DFT results

PET-OMat-S (machine-learned potential) predicts that orthorhombic WVGe2Si2 in Amm2 has an isotropic shear modulus μ (Hill approximation) of 124.8 GPa, a Young's modulus (Voigt–Reuss–Hill average) of 299.6 GPa, a ν_H of 0.200, a polycrystalline longitudinal elastic wave velocity v_l of 6.269 km s⁻¹, a S-wave velocity of the polycrystalline material of 3.838 km s⁻¹ and a Debye temperature (elastic) of 520.4 K.
optB86b-vdW predicts that the (110) monoclinic IrPdSi2 surface in P2_1/m (8.8 Å thick layer) has a density of electronic states g(E) within roughly 0.2 eV on either side of the Fermi level of 0.438 states/eV per atom.
r2SCAN meta-GGA gives orthorhombic LaNi6Al6 in Immm an atomic volume of 13.8 Å³/atom.
r2SCAN meta-GGA gives LaNi3Ga4 in P4/mmm (remark: metallic, and in good metals electrons carry most of the heat) a B/G of 3.17, a speed of sound (longitudinal) of 4.57 km s⁻¹, a shear sound velocity of 2.15 km s⁻¹, a Debye velocity of 2.42 km s⁻¹, a Debye temperature T_D of 285 K and a κ_L,min of 0.77 W m-1 K-1.